{"compound": "FeP₄", "space_group": "C2/c", "method": "DFT-r2SCAN", "electron effective mass along a direction 11° from [100] [m_0]": 0.84, "electron effective mass along [010] [m_0]": 1.2, "effective mass of electrons at an angle of 11° to the normal of the ab plane [m_0]": 1.3}
{"compound": "RaEuFe₂O₅", "space_group": "I4/mmm", "method": "DFT-HSE06", "largest absolute integrated magnetization in any Eu atomic sphere [Bohr magnetons]": 6.30, "largest absolute integrated magnetization in any Fe atomic sphere [Bohr magnetons]": 3.79}